When cubic Hf2SnN4 (Fd-3m, no. 227) is calculated with HSE06, the unit cell volume is 739.2 Å³ and the number of atoms in the cell is 56.
We ran r2SCAN on orthorhombic Sc4Ni2In5 (Pbam, no. 55) and found that its unit cell volume (22 atoms) is 441.8 Å³.